{"compound": "Pd₄HfLu₃", "space_group": "Cm, monoclinic", "method": "hybrid DFT (HSE06)", "unit cell volume (Z = 2) [Å³]": 327.8}
{"compound": "Cd₄TeSe₃", "space_group": "P-43m, cubic", "method": "DFT (r2SCAN)", "unit cell volume [Å³]": 243.4, "number of formula units Z": 1}
{"compound": "GaInCuNaTe₄", "space_group": "I-4, tetragonal", "method": "DFT-PBEsol", "unit cell volume [Å³]": 504.9, "number of formula units Z": 2}
{"compound": "HfSe2BrCl", "space_group": "P1", "method": "DFT (LDA)", "unit cell volume [Å³]": 245.4, "number of atoms in the cell": 10}
{"compound": "Zn₂SiS₄", "space_group": "I-4, tetragonal", "method": "DFT (r2SCAN)", "unit cell volume [Å³]": 280.6, "number of formula units Z": 2, "volume per atom [Å³]": 20.04}
{"compound": "Al2B4SbPAs4", "space_group": "Cm", "method": "DFT (LDA)", "unit cell volume [Å³]": 394.6, "number of formula units Z": 2}
{"compound": "W2C", "space_group": "Pnnm", "method": "DFT (r2SCAN)", "unit cell volume [Å³]": 74.58, "number of atoms in the cell": 6}
{"compound": "BTaC₂", "space_group": "P6₃mc, hexagonal", "method": "PET-OMat-S (machine-learned potential)", "unit cell volume [Å³]": 86.22, "number of atoms in the cell": 8, "volume per atom [Å³]": 10.78}
{"compound": "RhY₂Ge", "space_group": "Amm2, orthorhombic", "method": "DFT (r2SCAN)", "unit cell volume (Z = 2) [Å³]": 177.7}
{"compound": "C₃Si₅", "space_group": "Cm, monoclinic", "method": "GFN1-xTB (tight binding)", "unit cell volume [Å³]": 218.2, "number of formula units Z": 2}
{"compound": "ReGaBi₂O₈", "space_group": "Amm2, orthorhombic", "method": "DFT (r2SCAN)", "unit cell volume (Z = 2) [Å³]": 386.4, "volume per atom [Å³]": 16.10}
{"compound": "MnCuK₂F₆", "space_group": "P4/m, tetragonal", "method": "r²SCAN+U", "unit cell volume [Å³]": 276.6, "number of atoms in the cell": 20}
{"compound": "Ru₃Nb₂HfN₆", "space_group": "P312, trigonal", "method": "r²SCAN-L", "unit cell volume (12 atoms) [Å³]": 126.5}
{"compound": "CrF2", "space_group": "P21/c", "method": "PBE+D3", "remark": "D3 may have made this false", "unit cell volume (6 atoms) [Å³]": 79.44, "volume per atom [Å³]": 13.24}
{"compound": "ordered In₀.₇₅Ga₀.₂₅N", "space_group": "P6₃mc, hexagonal", "method": "PET-MAD-S 1.6 (machine-learned potential)", "unit cell volume [Å³]": 230.5, "number of atoms in the cell": 16, "volume per atom [Å³]": 14.40}
{"compound": "ordered Hf₀.₄Ti₀.₆N", "space_group": "I4/mmm, tetragonal", "method": "DFT-PBEsol", "unit cell volume [Å³]": 204.9, "number of atoms in the cell": 20}
{"compound": "Re₂AgRbO₈", "space_group": "C2/m, monoclinic", "method": "DFT (r2SCAN)", "unit cell volume [Å³]": 410.4, "number of formula units Z": 2}
{"compound": "NaLiAuBi", "space_group": "Amm2", "method": "DFT-PBE", "unit cell volume [Å³]": 398.2, "number of formula units Z": 4}
{"compound": "BiIn₂P", "space_group": "I-42d, tetragonal", "method": "r²SCANh", "unit cell volume [Å³]": 498.6, "number of formula units Z": 4, "volume per atom [Å³]": 31.16}
{"compound": "RhPbCsF₆", "space_group": "Imma, orthorhombic", "method": "DFT (r2SCAN)", "unit cell volume (36 atoms) [Å³]": 654.1}
{"compound": "Na2AgPO4", "space_group": "I-4", "method": "DFT (r2SCAN)", "unit cell volume (Z = 2) [Å³]": 219.4}
{"compound": "zincblende GaAs", "space_group": "F-43m, cubic", "method": "DFT (r2SCAN)", "unit cell volume [Å³]": 182.1, "number of atoms in the cell": 8}
{"compound": "ScMn6Ge6", "space_group": "P6/mmm", "method": "MACE-MPA-0 (machine-learned potential)", "unit cell volume (Z = 1) [Å³]": 184.5, "volume per atom [Å³]": 14.19}
{"compound": "ScBi3Sb2Te9", "space_group": "P3m1", "method": "rev-vdW-DF2", "unit cell volume [Å³]": 498.5, "number of atoms in the cell": 15}